DFT results

At the r²SCAN+rVV10 level, Ca2Sn2O5Cl2 (space group I4/mmm, #139) shows a unit-cell volume of 363.2 Å³, a number of formula units Z of 2 and a volume per atom of 16.51 Å³.

According to HSE06, Dy2CoTcO6 (space group P21/c, #14) has a unit-cell volume of 232.0 Å³ and a number of atoms in the cell of 20.

According to PBEsol, ScRu3C (space group Pm-3m) has a unit-cell volume (5 atoms) of 65.55 Å³ and a volume per atom of 13.11 Å³.

According to r²SCAN, ZrZnPN (space group R-3m) has a unit-cell volume (hexagonal axes, Z = 6) of 363.1 Å³ and a volume per atom of 15.13 Å³.